DFT results

AlGaAs (Al fraction 0.375)–Al<sub>0.75</sub>Ga<sub>0.25</sub>As<sub>0.9375</sub>P<sub>0.0625</sub> heterointerface on GaAs(001) by HSE06 with spin–orbit coupling → conduction band offset E<sub>c</sub>(Al<sub>0.75</sub>Ga<sub>0.25</sub>As<sub>0.9375</sub>P<sub>0.0625</sub>) − E<sub>c</sub>(Al<sub>0.375</sub>Ga<sub>0.625</sub>As) -0.093 eV, valence band offset E<sub>v</sub>(Al<sub>0.375</sub>Ga<sub>0.625</sub>As) − E<sub>v</sub>(Al<sub>0.75</sub>Ga<sub>0.25</sub>As<sub>0.9375</sub>P<sub>0.0625</sub>) 0.249 eV, computed energy gap of Al<sub>0.375</sub>Ga<sub>0.625</sub>As 1.812 eV, computed energy gap of Al<sub>0.75</sub>Ga<sub>0.25</sub>As<sub>0.9375</sub>P<sub>0.0625</sub> 1.969 eV
GaAsSb (Sb fraction 0.4375)–InGaAs (In fraction 0.1875) heterointerface on GaAs(110) by HSE06 with spin–orbit coupling → conduction band offset E<sub>c</sub>(In<sub>0.1875</sub>Ga<sub>0.8125</sub>As) − E<sub>c</sub>(GaAs<sub>0.5625</sub>Sb<sub>0.4375</sub>) -0.190 eV, valence band offset E<sub>v</sub>(GaAs<sub>0.5625</sub>Sb<sub>0.4375</sub>) − E<sub>v</sub>(In<sub>0.1875</sub>Ga<sub>0.8125</sub>As) 0.494 eV, computed energy gap of GaAs<sub>0.5625</sub>Sb<sub>0.4375</sub> 0.752 eV, computed energy gap of In<sub>0.1875</sub>Ga<sub>0.8125</sub>As 1.06 eV
InGaAs (In fraction 0.8125)–InGaAs (In fraction 0.3125) heterointerface on AlAs<sub>0.5625</sub>Sb<sub>0.4375</sub>(001) by HSE06 with spin–orbit coupling → conduction band offset E<sub>c</sub>(In<sub>0.3125</sub>Ga<sub>0.6875</sub>As) − E<sub>c</sub>(In<sub>0.8125</sub>Ga<sub>0.1875</sub>As) 0.147 eV, valence band offset E<sub>v</sub>(In<sub>0.8125</sub>Ga<sub>0.1875</sub>As) − E<sub>v</sub>(In<sub>0.3125</sub>Ga<sub>0.6875</sub>As) 0.021 eV, computed energy gap of In<sub>0.8125</sub>Ga<sub>0.1875</sub>As 0.423 eV, computed energy gap of In<sub>0.3125</sub>Ga<sub>0.6875</sub>As 0.591 eV
AlGaAs (Al fraction 0.4375)–AlGaAs (Al fraction 0.625) heterointerface on GaAs(001) by HSE06 with spin–orbit coupling → conduction band offset E<sub>c</sub>(Al<sub>0.625</sub>Ga<sub>0.375</sub>As) − E<sub>c</sub>(Al<sub>0.4375</sub>Ga<sub>0.5625</sub>As) -0.071 eV, valence band offset E<sub>v</sub>(Al<sub>0.4375</sub>Ga<sub>0.5625</sub>As) − E<sub>v</sub>(Al<sub>0.625</sub>Ga<sub>0.375</sub>As) 0.110 eV, computed energy gap of Al<sub>0.4375</sub>Ga<sub>0.5625</sub>As 1.916 eV, computed energy gap of Al<sub>0.625</sub>Ga<sub>0.375</sub>As 1.955 eV
Si–SiGe (Ge fraction 0.25) heterointerface on Si(110) by HSE06 with spin–orbit coupling → conduction band offset E<sub>c</sub>(Si<sub>0.75</sub>Ge<sub>0.25</sub>) − E<sub>c</sub>(Si) 0.0602 eV, valence band offset E<sub>v</sub>(Si) − E<sub>v</sub>(Si<sub>0.75</sub>Ge<sub>0.25</sub>) -0.276 eV, computed energy gap of Si 1.12 eV, computed energy gap of Si<sub>0.75</sub>Ge<sub>0.25</sub> 0.907 eV; vs experimental value: the interface of Si with Si0.75Ge0.25: conduction band offset 0 eV (in size, film, strained, on unstrained Si (y = 0), error 60 meV, in situ x-ray photoemission); the interface of Si0.75Ge0.25 with Si: valence band offset 0.13 eV (Si0.75Ge0.25's edge is the higher)
GaSb–InAlSb (In fraction 0.125) heterointerface on InAs(001) by HSE06 with spin–orbit coupling → conduction band offset E<sub>c</sub>(In<sub>0.125</sub>Al<sub>0.875</sub>Sb) − E<sub>c</sub>(GaSb) 0.372 eV, valence band offset E<sub>v</sub>(GaSb) − E<sub>v</sub>(In<sub>0.125</sub>Al<sub>0.875</sub>Sb) 0.333 eV, computed energy gap of GaSb 0.610 eV, computed energy gap of In<sub>0.125</sub>Al<sub>0.875</sub>Sb 1.315 eV
In<sub>0.75</sub>Al<sub>0.25</sub>P<sub>0.125</sub>Sb<sub>0.875</sub>–InAsSb (Sb fraction 0.375) heterointerface on InAs<sub>0.5</sub>Sb<sub>0.5</sub>(001) by HSE06 with spin–orbit coupling (remark: a layer has next to no gap) → conduction band offset E<sub>c</sub>(InAs<sub>0.625</sub>Sb<sub>0.375</sub>) − E<sub>c</sub>(In<sub>0.75</sub>Al<sub>0.25</sub>P<sub>0.125</sub>Sb<sub>0.875</sub>) -0.737 eV, valence band offset E<sub>v</sub>(In<sub>0.75</sub>Al<sub>0.25</sub>P<sub>0.125</sub>Sb<sub>0.875</sub>) − E<sub>v</sub>(InAs<sub>0.625</sub>Sb<sub>0.375</sub>) 0.115 eV, computed energy gap of In<sub>0.75</sub>Al<sub>0.25</sub>P<sub>0.125</sub>Sb<sub>0.875</sub> 0.558 eV, computed energy gap of InAs<sub>0.625</sub>Sb<sub>0.375</sub> -0.064 eV
Al<sub>0.3125</sub>Ga<sub>0.6875</sub>As<sub>0.9375</sub>Sb<sub>0.0625</sub>–GaAsSb (Sb fraction 0.125) heterointerface on InP(001) by HSE06 with spin–orbit coupling → conduction band offset E<sub>c</sub>(GaAs<sub>0.875</sub>Sb<sub>0.125</sub>) − E<sub>c</sub>(Al<sub>0.3125</sub>Ga<sub>0.6875</sub>As<sub>0.9375</sub>Sb<sub>0.0625</sub>) -0.269 eV, valence band offset E<sub>v</sub>(Al<sub>0.3125</sub>Ga<sub>0.6875</sub>As<sub>0.9375</sub>Sb<sub>0.0625</sub>) − E<sub>v</sub>(GaAs<sub>0.875</sub>Sb<sub>0.125</sub>) -0.205 eV, computed energy gap of Al<sub>0.3125</sub>Ga<sub>0.6875</sub>As<sub>0.9375</sub>Sb<sub>0.0625</sub> 1.04 eV, computed energy gap of GaAs<sub>0.875</sub>Sb<sub>0.125</sub> 0.569 eV
Zn0.4375Cd0.5625Te/Zn0.0625Mg0.9375Te on Zn0.1875Cd0.8125Te(001) by HSE06 with spin–orbit coupling → conduction band offset E<sub>c</sub>(Zn<sub>0.0625</sub>Mg<sub>0.9375</sub>Te) − E<sub>c</sub>(Zn<sub>0.4375</sub>Cd<sub>0.5625</sub>Te) 0.768 eV, valence band offset E<sub>v</sub>(Zn<sub>0.4375</sub>Cd<sub>0.5625</sub>Te) − E<sub>v</sub>(Zn<sub>0.0625</sub>Mg<sub>0.9375</sub>Te) 0.711 eV, computed energy gap of Zn<sub>0.4375</sub>Cd<sub>0.5625</sub>Te 1.40 eV, computed energy gap of Zn<sub>0.0625</sub>Mg<sub>0.9375</sub>Te 2.88 eV
In0.375Al0.3125Ga0.3125P/In0.25Al0.75P on AlP0.9375Sb0.0625(001) by HSE06 with spin–orbit coupling → conduction band offset E<sub>c</sub>(In<sub>0.25</sub>Al<sub>0.75</sub>P) − E<sub>c</sub>(In<sub>0.375</sub>Al<sub>0.3125</sub>Ga<sub>0.3125</sub>P) -0.205 eV, valence band offset E<sub>v</sub>(In<sub>0.375</sub>Al<sub>0.3125</sub>Ga<sub>0.3125</sub>P) − E<sub>v</sub>(In<sub>0.25</sub>Al<sub>0.75</sub>P) 0.251 eV, computed energy gap of In<sub>0.375</sub>Al<sub>0.3125</sub>Ga<sub>0.3125</sub>P 2.09 eV, computed energy gap of In<sub>0.25</sub>Al<sub>0.75</sub>P 2.14 eV
Hg<sub>0.125</sub>Zn<sub>0.8125</sub>Mg<sub>0.0625</sub>Te–Al<sub>0.125</sub>Ga<sub>0.875</sub>P<sub>0.125</sub>Sb<sub>0.875</sub> heterointerface on GaSb(110) by HSE06 with spin–orbit coupling (remark: this method failed a lab check: barrier for electrons) → conduction band offset E<sub>c</sub>(Al<sub>0.125</sub>Ga<sub>0.875</sub>P<sub>0.125</sub>Sb<sub>0.875</sub>) − E<sub>c</sub>(Hg<sub>0.125</sub>Zn<sub>0.8125</sub>Mg<sub>0.0625</sub>Te) -0.445 eV
Zn<sub>0.8125</sub>Mg<sub>0.1875</sub>Se<sub>0.4375</sub>Te<sub>0.5625</sub>–Al<sub>0.6875</sub>Ga<sub>0.3125</sub>As<sub>0.375</sub>Sb<sub>0.625</sub> heterointerface on InP(110) by HSE06 with spin–orbit coupling (remark: this method failed a lab check: barrier for electrons) → conduction band offset E<sub>c</sub>(Al<sub>0.6875</sub>Ga<sub>0.3125</sub>As<sub>0.375</sub>Sb<sub>0.625</sub>) − E<sub>c</sub>(Zn<sub>0.8125</sub>Mg<sub>0.1875</sub>Se<sub>0.4375</sub>Te<sub>0.5625</sub>) 0.127 eV